Compound; Symmetry; Method; Result
Sr3C3Te; P-6m2; r²SCAN; "volume of the conventional unit cell (7 atoms) 170.0 Å³; volume per atom 24.28 Å³"
rock-salt ZrN; -; LDA; volume of the conventional unit cell (8 atoms) 93.14 Å³
Pd4In; Imma; r2SCAN+rVV10; "volume of the conventional unit cell (20 atoms) 315.0 Å³; volume per atom 15.75 Å³"
LiPtGaAl; F-43m; PBEsol; volume of the conventional unit cell (Z = 4) 221.3 Å³
CaGeSe2; Pmc21; r²SCAN; volume of the conventional unit cell (Z = 2) 191.6 Å³
Na2Te; Fm-3m; OFR2; volume of the conventional unit cell (Z = 4) 371.2 Å³
Cd3MgSe4; P-43m; optB86b-vdW; "volume of the conventional unit cell 226.6 Å³; number of formula units Z 1"
rock-salt MgS; -; PBE; volume of the conventional unit cell (Z = 4) 142.6 Å³
GeZrO3; Pm-3m; rev-vdW-DF2+U; volume of the conventional unit cell (Z = 1) 69.70 Å³
BaPb; P4/mmm; PBE; "volume of the conventional unit cell 77.52 Å³; number of atoms in the cell 2"
Sr2TiSiO6; Fm-3m; r²SCAN; "volume of the conventional unit cell 430.8 Å³; number of atoms in the cell 40; volume per atom 10.77 Å³"
Sr3CaZn2W2O12; P1; LDA; "volume of the conventional unit cell (20 atoms) 237.9 Å³; volume per atom 11.90 Å³"
ilmenite NaBiO3; -; PBE; volume of the conventional unit cell (hexagonal axes, 30 atoms) 453.8 Å³
CsKPtH2; R3m; TM; "volume of the conventional unit cell (hexagonal axes) 419.1 Å³; number of atoms in the cell 15; volume per atom 27.94 Å³"
SrCaTi2O6; Fm-3m; r²SCAN; volume of the conventional unit cell (40 atoms) 467.4 Å³
NbS2; P-3m1; r2SCAN+rVV10; volume of the conventional unit cell (3 atoms) 58.70 Å³
Rh5AgSn2; P4/mmm; r²SCAN; volume of the conventional unit cell (Z = 1) 124.9 Å³
Ti2Ag; I4/mmm; PBE0; volume of the conventional unit cell (6 atoms) 102.5 Å³
ZrGeTe; P4/nmm; HSE06; "volume of the conventional unit cell 128.8 Å³; number of formula units Z 2; volume per atom 21.47 Å³"
TlAlCrF7; Pc; r2SCAN+rVV10; volume of the conventional unit cell (20 atoms) 253.0 Å³
Bi3Al2Te3I2Br7; Cm; r2SCAN+D4; "volume of the conventional unit cell 1267 Å³; number of atoms in the cell 34; volume per atom 37.27 Å³"
Ti2Si2O7; C2/m; PBE0; "volume of the conventional unit cell 242.2 Å³; number of formula units Z 2"
BaAuSnGe2; I4mm; WC; "volume of the conventional unit cell (Z = 2) 243.0 Å³; volume per atom 24.30 Å³"
UO3; Cmcm; r2SCAN+rVV10; volume of the conventional unit cell (32 atoms) 630.7 Å³
LiCaLuAu; F-43m; r²SCAN; volume of the conventional unit cell (Z = 4) 364.5 Å³
TiMo3CN3; Pm-3m; PBEsol; volume of the conventional unit cell (8 atoms) 78.42 Å³
Ti3SiO8; Pm; PBEsol; "volume of the conventional unit cell 184.5 Å³; number of formula units Z 1"
LaPt2Ga5; Immm; r²SCAN; "volume of the conventional unit cell 298.1 Å³; number of formula units Z 2; volume per atom 18.63 Å³"
Sc10FeRu; P-1; HSE06; "volume of the conventional unit cell 265.3 Å³; number of formula units Z 1; volume per atom 22.11 Å³"
ScSnS3; R-3; r2SCAN+rVV10; "volume of the conventional unit cell (hexagonal axes) 730.5 Å³; number of atoms in the cell 30"
portlandite CaH2O2; -; PBE+D3(BJ); volume of the conventional unit cell (5 atoms) 53.21 Å³
KCoO2; I-42d; r2SCAN+U; "volume of the conventional unit cell 236.3 Å³; number of formula units Z 4; volume per atom 14.77 Å³"